First-principles data

| Formula | Space group | Case | Method | Remark | Result |
|---|---|---|---|---|---|
| AsOF | Cc | - | r²SCAN+rVV10 and r²SCAN | - | frequency of the most intense IR-active phonon 636 cm-1; intensity of the strongest infrared line 725 km/mol; infrared intensity sum 1518 km/mol; frequency of the highest polar LO mode 842 cm-1 |
| intermetallic CoNiIrGa | F-43m | - | r2SCAN | - | perceptual lightness L* 79; a* (CIELAB colour) 7; CIELAB b* 12; chroma (C*ab) 13 |
| manganese gallium fluoride MnGa2F6 | C2/c | - | r²SCAN+U | - | heat of formation -2.68 eV per atom |
| C6H9N3O5S | Cc | - | r²SCAN+rVV10 | - | shear modulus 5.3 GPa; elastic modulus (E) 14.7 GPa; Poisson ratio 0.39; ρ 1.69 g/cm^3; bulk modulus 20.4 GPa; universal anisotropy index A^U 1.3 |
| P-AuBr(001) on top of cubic Ge(100) | - | - | r²SCAN+rVV10 | - | work per unit area to separate the interface into two free surfaces 0.309 J/m2; shortest interatomic distance across the interface 3.04 Å; potential step due to the interface dipole -0.448 eV |
| MgAl2Te3Se | P1 | n-type carriers | HSE06 + SOC | - | (PF/τ)_max (300 K) 12 ×10¹⁰ W/(m K² s); (PF/τ)_max (600 K) 37 ×10¹⁰ W/(m K² s); (PF/τ)_max (900 K) 66 ×10¹⁰ W/(m K² s) |
| yttrium scandium nitride YSc2N | R-3m | - | MACE-MPA-0 (machine-learned potential) | - | heat of formation -0.90 eV per atom |
| intermetallic HfMn2Pt9 | P4/mmm | neutral missing Mn atom, manganese-rich environment | r2SCAN | - | defect formation energy 2.81 eV |
| amorphous Ta54Zr46 oxide | - | - | r²SCAN+rVV10 | a learned potential made the glass; this method failed its lab check; its conductivities tend to be low | vibrational thermal conductivity at 100 K in the Allen–Feldman model 0.422 W m-1 K-1; vibrational thermal conductivity at 150 K in the Allen–Feldman model 0.587 W m-1 K-1; vibrational thermal conductivity at 200 K in the Allen–Feldman model 0.709 W m-1 K-1; vibrational thermal conductivity at 250 K in the Allen–Feldman model 0.796 W m-1 K-1; vibrational thermal conductivity at 400 K in the Allen–Feldman model 0.941 W m-1 K-1; vibrational thermal conductivity at 500 K in the Allen–Feldman model 0.987 W m-1 K-1 |
| Mg2CdO3 | P4/nmm | - | PBEsol | - | lowest zone-centre optic mode frequency (negative when imaginary) 71.86 cm-1; orientation-averaged phonon thermal conductivity at room temperature 6.250 W m-1 K-1; lattice contribution to the thermal conductivity normal to the c axis at room temperature 7.556 W m-1 K-1; lattice contribution to the c-axis thermal conductivity at room temperature 3.638 W m-1 K-1; lattice thermal conductivity (κxx + κyy + κzz)/3 at room temperature with one isotope per element 6.331 W m-1 K-1 |
| chalcopyrite ZnGeAs2 | I-42d | As on Ge's site | r²SCAN with HSE06 band edges | - | ZPL position for hole capture by a center of charge 0 0.78 eV; Franck–Condon shift for hole capture at charge 0 0.12 eV; average vibrational quantum for hole capture by a center of charge 0 23 meV; Huang–Rhys factor S (lower bound, hole capture, q = 0) 5.2; classical barrier ΔEb for non-radiative hole capture in the 0 charge state 0.92 eV; PL peak position for radiative hole capture by the 0 charge state 0.66 eV |
| MgPtAs | F-43m | - | r2SCAN | - | heat of formation -0.67 eV per atom |
| BaPdAl3 | Cmcm | - | r2SCAN | - | heat of formation -0.50 eV per atom |
| thallium calcium lead telluride TlCa2Pb2Te5 | I4/mmm | - | r2SCAN | - | heat of formation -1.00 eV per atom |
| IGZO (ZnInGaO4) | Cmcm | (110)-oriented surface, ZnGa termination above O | r2SCAN | - | surface formation energy 0.92 J/m2 |
| magnesium iridium germanide Mg2Ir2Ge3 | C2/m | - | r2SCAN | - | imaginary part of the interband dielectric function at 3 eV 13; imaginary part of the interband dielectric function at 5 eV 11 |
| gallium rhodium selenide GaRhSe3 | Pnma | - | r²SCAN+rVV10 | - | cell volume per atom 23.5 Å^3/atom |
| CsCl-type PrHg(110) on top of zinc-blende BeTe(110) | - | - | r²SCAN+rVV10 | - | shortest interatomic distance across the interface 2.93 Å; potential step due to the interface dipole -0.810 eV |
| Na5NiO2(CO3) | Pmm2 | - | HSE06 | - | calculated bandgap energy 2.86 eV |
| Y6Sb3As2Te | C2/m | 121Sb Mössbauer resonance | r²SCAN+rVV10 | - | average isomer shift relative to InSb 1.55 mm/s |
| strontium silver fluoride SrAgF6 | P-1 | - | r²SCAN and HSE06 | - | frequency of the most intense IR-active phonon 405 cm-1; intensity of the strongest infrared line 393 km/mol; infrared intensity sum 1603 km/mol; frequency of the highest polar LO mode 621 cm-1 |
| europium ytterbium cobalt carbide Eu2YbCoC4 | C2/m | - | r2SCAN | - | calculated band gap with SOC 0.00 eV |
| SrGe2O5 | Cmce | - | r²SCAN shifted to the HSE06 gap | - | n (E ∥ a, λ = 589 nm) 1.89; nb(589 nm) 1.89; refractive index nc at 589 nm 1.87 |
| intermetallic Hf3RhZn2 | P4/mmm | - | r2SCAN | - | cell volume per atom 17.5 Å^3/atom |
| Np2AsON | P3m1 | - | r2SCAN | - | Np 6d contribution to N(EF) in states per eV per Np atom 0.020; Np 5f contribution to N(EF) in states per eV per Np atom 0.37; As 4s contribution to N(EF) in states per eV per As atom 0.00; As 4p contribution to N(EF) in states per eV per As atom 0.071; O 2p contribution to N(EF) in states per eV per O atom 0.007; N 2p contribution to N(EF) in states per eV per N atom 0.010 |
| ordered MgSe0.75S0.25 | R3m | - | HSE06 | - | calculated smallest direct gap 3.69 eV |
| iron copper bismuth oxide FeCuBi2O6 | R3 | - | r2SCAN | not the ground state; doubtful | largest single-site spin moment (m_max) 3.321 Bohr magnetons |
| zinc iridium fluoride ZnIrF6 | R-3 | - | r2SCAN | - | vibrational Helmholtz free energy at 50 K 51 meV per atom; vibrational Helmholtz free energy at 100 K 49 meV per atom; vibrational Helmholtz free energy at 200 K 36 meV per atom; vibrational Helmholtz free energy at 298 K 15 meV per atom; vibrational Helmholtz free energy at 600 K -91 meV per atom; vibrational Helmholtz free energy at 1000 K -287 meV per atom |
| beryllium aluminum fluoride BeAlF5 | C2/c | - | r2SCAN | - | cell volume per atom 10.7 Å^3/atom |
| Rb2TlRuCl6 | I4/m | - | r²SCAN+rVV10 | - | energy above the hull (EAH) 41 meV per atom; E_coh per atom 3.36 eV per atom; ρ 3.96 g/cm^3; formation energy E_f calculated with spin–orbit coupling (SOC) -1.485 eV per atom |
| Li2HfO3 | C2/c | Li on Hf's site | DD-RSH-CAM | - | (2-/3-) defect level above the top of the valence band 2.75 eV; (2-/3-) defect level below the bottom of the conduction band 4.92 eV |
| intermetallic Y2FeZn | P4/mmm | - | r2SCAN | - | logarithmic derivative of the magnetic moment with respect to volume 0.92; bulk modulus 62.6 GPa |